Simulation summary

We ran r²SCAN+rVV10 on Na2MnN2 (space group P-3m1, No. 164) and found that its net magnetisation is 2.41 μB per formula unit.
When La3SmFe4O12 (space group Pm, No. 6) is calculated with r²SCAN+U (remark: 4f moments left out), the net magnetisation is 0.00 μB per formula unit.
We ran rev-vdW-DF2 on SnVSeTe3 (space group P3m1, No. 156) (remark: another spin order may be lower) and found that its net magnetisation is 0.98 μB per formula unit.
We ran r²SCAN+rVV10 on InBi4F (space group P-3m1, No. 164) and found that its net magnetisation is 0.00 μB per formula unit.
We ran r2SCAN on Cs2CaTiF6 (space group Fm-3m, No. 225) and found that its net magnetisation is 2.0 μB per formula unit.
When Sc2MgHfAs4 (space group I4/mmm, No. 139) is calculated with r2SCAN, the net magnetisation is 0.00 μB per formula unit.
We ran PBEsol on AgNiI4 (space group C2, No. 5) and found that its net magnetisation is 0.00 μB per formula unit.
We ran r2SCAN on Zr2FeP2 (space group P6_3/mmc, No. 194) (remark: the magnetic order is undecided) and found that its net magnetisation is 1.72 μB per formula unit.
When Sc5GaTe4 (space group R-3m) is calculated with r²SCAN+rVV10 (remark: the magnetic order is undecided), the net magnetisation is 0.5 μB per formula unit.
We ran r²SCAN+rVV10 on GdZn3P3 (space group P6_3/mmc, No. 194) (remark: the magnetic order is undecided) and found that its net magnetisation is 0.00 μB per formula unit.
We ran r²SCAN+rVV10 on Sc5Bi4Te (space group I4/m, No. 87) and found that its net magnetisation is 0.00 μB per formula unit.
When Ag2CoSnS4 (space group I-4, No. 82) is calculated with AK13, the net magnetisation is 0.00 μB per formula unit.
When CoMoF6 (space group R-3, No. 148) is calculated with optB88-vdW (remark: not the ground state), the net magnetisation is 2.69 μB per formula unit.
We ran HSE06 on zinc-blende AlAs and found that its net magnetisation is 0.00 μB per formula unit.
When MoO2Cl2·H2O (space group Pmn21) is calculated with r2SCAN, the net magnetisation is 0.00 μB per formula unit.
We ran r²SCAN+U on NaCo(CO3)2 (space group R-3, No. 148) and found that its net magnetisation is 0.00 μB per formula unit.
When rutile VO2 is calculated with r²SCAN+U+rVV10, the net magnetisation is 1.00 μB per formula unit.
When CaY3Co2 (space group P3m1) is calculated with r2SCAN, the net magnetisation is 0.00 μB per formula unit.
We ran LDA on FePtPdNi (space group Pmmm, No. 47) and found that its net magnetisation is 4.57 μB per formula unit.
When Sr18BiV11O48 (space group Cm, No. 8) is calculated with r2SCAN, the net magnetisation is 0.00 μB per formula unit.
We ran r2SCAN on LaNi2Ge2 (space group P4/nmm, No. 129) and found that its net magnetisation is 0.00 μB per formula unit.
We ran B3LYP on HfTi2VO8 (space group Cm, No. 8) (remark: another spin order may be lower) and found that its net magnetisation is 1.00 μB per formula unit.
When PbPt3O7 (space group R-3, No. 148) is calculated with r2SCAN, the net magnetisation is 0.00 μB per formula unit.
When KFeV2O7 (space group P2/c, No. 13) is calculated with PBE+U, the net magnetisation is 0.00 μB per formula unit.
We ran r2SCAN on Sr2Mn2Cu15 (space group R-3m, No. 166) and found that its net magnetisation is 0.00 μB per formula unit.
We ran r²SCAN+rVV10 on GdRhBr6 (space group C2, No. 5) and found that its net magnetisation is 7.00 μB per formula unit.
We ran r2SCAN on Mn3Fe4Co8Ga (space group P4/mmm, No. 123) and found that its net magnetisation is 32.68 μB per formula unit.
We ran PBE on PbFe2SnO6 (space group P4/mmm) (remark: another spin order may be lower) and found that its net magnetisation is 6.71 μB per formula unit.
We ran r2SCAN on CaVF5 (space group C2/c) and found that its net magnetisation is 0.00 μB per formula unit.
We ran r²SCAN+U on Co2ThPaO8 (space group I-4m2, No. 119) and found that its net magnetisation is 0.00 μB per formula unit.
When Ni3Rh2Pt6 (space group P-1, No. 2) is calculated with r2SCAN, the net magnetisation is 7.43 μB per formula unit.
When Fe2CoGe (space group P4/mmm, No. 123) is calculated with LDA (VWN), the net magnetisation is 5.24 μB per formula unit.